First-principles data

r2SCAN+SOC run on CsNaCeCl6 (space group P-31c, No. 163) finished: valence spin splitting = 0.00 meV, valence spin splitting coefficient α = 0.00 eV Å, conduction spin splitting = 0.00 meV, conduction spin splitting coefficient α = 0.00 eV Å
r2SCAN+rVV10 run on film of ScAl3 (111) on Ge2ON2 (100) (remark: this method failed a lab check: work of separation) finished: work of separation = 3.20 J/m²
HSE06 run on Au4Sb2Te3 (space group C2/m, No. 12) finished: computed band gap = 0.0 eV
r²SCAN run on Ca2GeN2 (space group Cmce, No. 64) finished: field gradient Vzz (Ge) = 18.0 ×10²¹ V/m², field gradient's asymmetry (Ge) = 0.33, quadrupole coupling size (Ge) = 85.3 MHz, highest NQR line (Ge) = 14.1 MHz